Computed values

r2SCAN+rVV10 predicts that AgGaP₂S₆ [No. 163] has a magnetic moment of 0.00 μB per formula unit.